Calculated properties

Crystal; Symmetry; Case; Functional; Result
6H-SiC; P63mc; interstitial S; the study of a defect in DD-RSH-CAM (with r²SCAN's lattice and size correction); "defect's donor level by DD-RSH-CAM, below the conduction-band bottom 2.21 eV; defect's deepest level by DD-RSH-CAM, from the nearer band edge 0.94 eV"
HgMgBa2P2F2; P-4m2; V_F; the study of a defect in DD-RSH-CAM (with r²SCAN+rVV10's lattice and size correction); "defect's donor level by DD-RSH-CAM, below the conduction-band bottom 0.22 eV; distance of the anion vacancy's deepest level from a band edge, by DD-RSH-CAM 0.22 eV"
calcite-type AlBO3; R-3c; F on O's site; the study of a defect in DD-RSH-CAM (with r²SCAN's lattice and size correction); "defect's donor level by DD-RSH-CAM, below the conduction-band bottom 2.33 eV; defect's acceptor level by DD-RSH-CAM, above the valence-band top 8.05 eV; defect's deepest level by DD-RSH-CAM, from the nearer band edge 2.33 eV"
orthorhombic yttrium molybdate; Pbcn; H_i; the study of a defect in DD-RSH-CAM (with r²SCAN's lattice and size correction); "defect's donor level by DD-RSH-CAM, below the conduction-band bottom 2.98 eV; defect's acceptor level by DD-RSH-CAM, above the valence-band top 7.78 eV; defect's deepest level by DD-RSH-CAM, from the nearer band edge 2.98 eV; formation energy of interstitial H⁺ at the valence-band top, from H2 gas, by DD-RSH-CAM -4.33 eV"